MgZnO2 (space group R-3m), neutral O vacancy, O-rich | r²SCAN | formation energy: 5.67 eV
hafnium ruthenium germanide (Hf2RuGe2) (space group P4/mbm), neutral antisite Hf on the Ru sublattice, 30-atom cell, from the pure elements | rev-vdW-DF2 (remark: doubtful: it includes the strain energy of another functional's geometry) | formation energy: 1.91 eV
Al6 As3 P1 Sb2 (space group P3m1), neutral As-site vacancy (site 1 of 3), 48-atom cell, from the pure elements | PBEsol | formation energy: 3.23 eV
Al2 Ge2 O7 (space group C2/c), neutral O-site vacancy, site 4e at 0 0.67 0.25, O-rich | r²SCAN | formation energy: 3.55 eV